PBEsol predicts that HfV4W (space group F-43m) (in the unit cell of TiV4W) has a softest optical mode frequency at q = 0 (negative if unstable) of 159.8 cm^-1.